DFT results

NaClO2·3H2O (space group #2) / r2SCAN+rVV10 shifted to the HSE06 gap / direct-transition absorption onset at α = 1 × 10⁴ cm⁻¹: 5.36 eV / calculated absorption onset relative to the band gap: 0.47 eV / direct-transition absorption onset at α = 10 × 10⁴ cm⁻¹: 7.30 eV / coefficient of direct absorption for 589 nm light: 0.00 per μm / ideal solar cell efficiency for a 0.5 μm thick absorber with direct absorption only: 0.0 %
MnAg2Au8 (space group #12) / r2SCAN meta-GGA / ΔHf: -0.1 eV per atom
CaThV2O8 (space group #119) / r2SCAN meta-GGA / calculated minimum direct band gap: 3.44 eV / calculated energy gap including spin-orbit interaction: 3.44 eV
a-Hf12.5Al25O62.5, substitutional Ce impurity at the Hf site, mean of the individual site values / HSE06 hybrid DFT (remark: this method missed its lab check; a learned potential made the glass) / E_vert(+1→0) referenced to the valence band maximum: 2.14 eV / +1 → 0 charge transition level below the conduction band bottom, atoms fixed in the relaxed structure of charge state +1: 3.58 eV / E_vert(0→-1) referenced to the valence band maximum: 4.48 eV / 0 → -1 charge transition level below the conduction band bottom, atoms fixed in the relaxed structure of charge state 0: 1.25 eV / E_vert(-1→0) referenced to the valence band maximum: 1.85 eV / -1 → 0 charge transition level below the conduction band bottom, atoms fixed in the relaxed structure of charge state -1: 3.88 eV
C18H16 (space group #14) / r2SCAN+rVV10 / calculated band gap: 1.8 eV
TiNb5 (space group #12) / r2SCAN meta-GGA / perceptual lightness L*: 78 / CIELAB a*: 2 / CIELAB yellow-blue coordinate b*: 0.00 / chroma (C*ab): 2
ZrNbC2 (space group #166) / isotropic Eliashberg theory in r2SCAN / superconducting critical temperature Tc (isotropic Migdal–Eliashberg, r2SCAN): 6.6 K
CsRb2Au3Br6 (space group #12) / MS-B86bl / electron effective mass m*: 0.68 m0
RbNa2Au3As2 (space group #166) / HSE06 hybrid DFT / calculated minimum direct band gap: 0.65 eV / calculated energy gap including spin-orbit interaction: 0.36 eV / calculated minimum direct band gap with spin-orbit coupling: 0.36 eV
TiVAs2 (space group #164), double counting: fixed, bands: pbesol, kelvin: 600 / PBEsol+DMFT at 600 K with a fixed double counting / magnetic-ion share of the DMFT DOS at the gap edge where that share is smaller (0 if gapless or if a wide band sets the gap): 0.00 %
K2Cr(CO3)(PO4) (space group #11) / r2SCAN+U / Weiss temperature: -7.2 K
Y4GeBiSe2 (space group #74) / r2SCAN meta-GGA / atomic volume: 26 A^3/atom
ordered Hf0.5Ti0.5O2 (space group #18), at 600 kelvin / r2SCAN meta-GGA / a-axis lattice thermal conductivity: 2.8 W m⁻¹ K⁻¹ / κph ∥ b: 3.6 W m⁻¹ K⁻¹ / lattice thermal conductivity κl in the c direction: 2.0 W m⁻¹ K⁻¹
ordered Mg0.75Cd0.25I2 (space group #166) / r2SCAN+rVV10 / mean Bader atomic volume of magnesium: 6.5 Å^3 / mean Bader atomic volume of cadmium: 18.3 Å^3 / mean Bader atomic volume of iodine: 47.3 Å^3
ordered In0.75Al0.25P (space group #166), uniaxial strain ∥ [0001]: +3% / OFR2 (remark: doubtful) / D(E) averaged from about 0.2 eV below to about 0.2 eV above EF: 0.497 states/eV per atom
Sc2Ni15Ir2 (space group #166) / r2SCAN meta-GGA / magnitude of ms(Ni) with SOC: 0.63 μ_B / magnitude of ms(Ir) with SOC: 0.49 μ_B / net spin moment μS from a spin-orbit calculation: 9.03 μB per formula unit
Fe13Co3 (space group P4/mmm) / r2SCAN, at 300 K with vibrations / phonon-corrected volume V at room temperature from the r2SCAN meta-GGA: 11.64 A^3/atom
Li3Ti5O8 (space group C2) / r2SCAN meta-GGA / atomic volume: 9 A^3/atom
Ca2IrAl3 (space group P63/mmc) / r2SCAN meta-GGA / total DOS at the Fermi energy calculated with SOC: 0.44 per eV per atom / E_coh with spin-orbit coupling: 4.20 eV per atom
BiMgIrO6 (space group #163) / r2SCAN meta-GGA / ⟨q_Bader⟩(Bi): 2.38 e / ⟨q_Bader⟩(Mg): 1.78 e / ⟨q_Bader⟩(Ir): 2.19 e / ⟨q_Bader⟩(O): -1.06 e
CdPbAs2 (space group #122) / PET-MAD-S 1.6 (machine-learned potential) / Voigt–Reuss–Hill shear modulus: 19.55 GPa / E_VRH: 51.86 GPa / elastic stiffness constant C11: 65.24 GPa / elastic stiffness constant C12: 42.02 GPa / elastic stiffness constant C13: 41.76 GPa / elastic stiffness constant C33: 66.15 GPa
YTaO2(TeO3)2 (space group Cmce) / r2SCAN meta-GGA / bulk modulus: 80 GPa
BaCaSr4In2O2 (space group #139), under +1.12% shear between [001] and [100] / GGA-PBEsol / min. optical phonon freq. at Γ (imag. as negative): 13.98 cm⁻¹
tetragonal Heusler Rh2FeSb / r2SCAN meta-GGA / min. optical phonon freq. at Γ (imag. as negative): 106.1 cm⁻¹